Calculated properties

| formula | space group | method | result |
|---|---|---|---|
| Ba3Cu3Ga8 | Immm | r2SCAN | plasma frequency 3.14 eV; rms Fermi velocity 5.76 ×10⁵ m/s; resistivity times mean free path 29.9 ×10⁻¹⁶ Ω m²; lowest plasma frequency 2.95 eV; highest plasma frequency 3.28 eV; resistivity times mean free path along best axis 27.2 ×10⁻¹⁶ Ω m² |
| cubic YScNiPt | No. 216 | r2SCAN | plasma frequency 5.92 eV; rms Fermi velocity 6.27 ×10⁵ m/s; resistivity times mean free path 9.01 ×10⁻¹⁶ Ω m² |
| tetragonal Sr4YMg5 | No. 123 | r2SCAN | plasma frequency 3.60 eV; rms Fermi velocity 4.47 ×10⁵ m/s; resistivity times mean free path 18.5 ×10⁻¹⁶ Ω m²; lowest plasma frequency 3.20 eV; highest plasma frequency 3.78 eV; resistivity times mean free path along best axis 17.1 ×10⁻¹⁶ Ω m² |
| Ba2BiAs2 | Immm | r2SCAN+rVV10 | plasma frequency 3.92 eV; rms Fermi velocity 7.32 ×10⁵ m/s; resistivity times mean free path 25.4 ×10⁻¹⁶ Ω m²; lowest plasma frequency 0.99 eV; highest plasma frequency 5.94 eV; resistivity times mean free path along best axis 11.8 ×10⁻¹⁶ Ω m² |
| orthorhombic Ag5GaAl2 | No. 71 | r2SCAN | plasma frequency 6.86 eV; rms Fermi velocity 10.3 ×10⁵ m/s; resistivity times mean free path 11.5 ×10⁻¹⁶ Ω m²; lowest plasma frequency 6.28 eV; highest plasma frequency 7.26 eV; resistivity times mean free path along best axis 10.2 ×10⁻¹⁶ Ω m² |